Computed values

Within r2SCAN+U, scaled to measurement, cubic perovskite CaCsCl$_{3}$ is found to have a Mn²⁺ luminescence energy from r2SCAN+U of 2.23 eV.
K2MgAs2O7 (P-421m) was studied in r2SCAN+U, scaled to measurement, where its Mn²⁺ luminescence energy from r2SCAN+U equals 2.26 eV.
Within r2SCAN+U, scaled to measurement, Cs₂ZnTi₂O₆ (C222₁) is found to have a Mn²⁺ luminescence energy from r2SCAN+U of 2.21 eV.
ZrCaCsF$_{7}$ (Cmcm, orthorhombic) (ion: Mn2+) was studied in r2SCAN+U, scaled to measurement, where its Mn²⁺ luminescence energy from r2SCAN+U equals 2.29 eV.